compound, symmetry, system, functional, remark, result
SrAsO3, "P1, no. 1", -, r2SCAN, -, most intense Raman peak 865 cm⁻¹; area percentage of the strongest Raman peak 13; Raman scattering efficiency of the most intense mode 43 ×10⁻⁹ per cm per sr; Raman efficiency (total) 340 ×10⁻⁹ per cm per sr; mean ε∞ 2.99
GaAl2As3, "I-4m2, no. 119", -, HSE06, -, calculated band-gap energy 2.1 eV
RbBaCrH6, "F-43m, no. 216", -, r2SCAN, -, V/N 15 A^3/atom
Mg3Cd3Zn2Se8, "P-4, no. 81", "point defect V_Cd (q = 0) (site 2 of 2), 32-atom simulation cell", PBEsol, "doubtful: the moment doesn't fit the electron count, so bands are partly filled on this k-mesh", total magnetization of the cell 1.08 μ_B; maximum atom-resolved spin moment 0.156 μ_B
NiPd5Se8, "F-43m, no. 216", -, r2SCAN, -, Fermi-level DOS projected onto Ni 3d orbitals (per eV per Ni atom) 1.01; Fermi-level DOS projected onto Pd 4d orbitals (per eV per Pd atom) 0.39; Fermi-level DOS projected onto Se 4p orbitals (per eV per Se atom) 0.48
junction between PbZr0.25Sn0.75O3 and BaZrO3 on BaSn0.75Ti0.25O3(001), -, -, a dielectric-dependent hybrid + spin-orbit coupling, this method failed a lab check: barrier for electrons, ΔEc (second layer relative to the first layer) 0.803 eV
Ta8Rh, "I4/mmm, no. 139", -, r2SCAN, -, elastic stiffness C11 319 GPa; elastic stiffness C12 156 GPa; elastic stiffness C13 177 GPa; elastic stiffness C33 282 GPa; elastic stiffness C44 68.4 GPa; elastic stiffness C66 68.6 GPa
In3S4, Fd-3m, -, r2SCAN+rVV10, -, ρ 4.72 g/cc; cohesive energy 3.57 eV per atom; density of states at the Fermi level 0.311 per eV per atom